Simulation summary

Within HSE06, Ge6S3Se2Te [Cm] is found to have a calculated smallest direct gap of 0.393 eV.
Within r2SCAN+rVV10, Se2Te [P1] is found to have an electron density of states mass of 0.31 m_e, an effective density of conduction states at 300 K of 4.4e+18 per cm³, a distance to the next conduction band of 0.66 eV, a hole mass of 0.30 m_e, a hole density of states mass of 1.6 m_e and an effective density of valence states at 300 K of 5e+19 per cm³.
AsIn5P4 [Imm2] was studied in PBEsol+D3(BJ) (remark: doubtful: it includes the strain energy of another functional's geometry), where its formation energy equals -0.13 eV/atom.
Within r2SCAN+rVV10, C4H10N2O10Zn [C2/c] is found to have a mean electron effective mass of 16.00 m_e.
Within r2SCAN, CuGeO6Te [C2/c] is found to have a mean electron effective mass of 11.00 m_e.
Within r2SCAN+U, Li4CoFe3(PO4)4 [Pm] is found to have an electron density of states mass of 12 m_e, an effective density of conduction states at 300 K of 1.1e+21 per cm³, a distance to the next conduction band of its spin of 0.56 eV, a distance to the conduction bottom of the other spin of 0.86 eV, a hole density of states mass of 16 m_e and an effective density of valence states at 300 K of 1.5e+21 per cm³.
B2O6SrZr [R-3] (T = 600 K) was studied in r2SCAN, where its median free path (heat carriers) equals 6.6 nm, its median speed (heat carriers) equals 3.0 km/s and its median lifetime (heat carriers) equals 2.1 ps.
Ba2HfMnSe5 [Cmc2_1] was studied in r2SCAN+rVV10, where its calculated band gap equals 0.91 eV.
Cr2Al3 [P4132] was studied in r2SCAN, where its mean Bader basin volume (Cr) equals 14.9 Å³ and its mean Bader basin volume (Al) equals 14.2 Å³.
Within r2SCAN + SOC, BaMgSb2Sr [Cmc2_1] is found to have a valence split off energy of 0.54 eV, a valence spin splitting of 30 meV, a valence spin splitting coefficient α of 0.47 eV Å, a conduction spin splitting of 0.00 meV and a conduction spin splitting coefficient α of 0.11 eV Å.
YZrZn4 [F-43m] (on the lattice of YZrAl4) was studied in r2SCAN, where its mean distance to the nearest neighbour equals 2.853 Å and its mean distance from the Zn site to its 6 nearest neighbours equals 2.713 Å.
Within HSE06, CsErI6Li2 [R-3] (remark: 4f levels left out) is found to have a calculated band gap of 4.41 eV.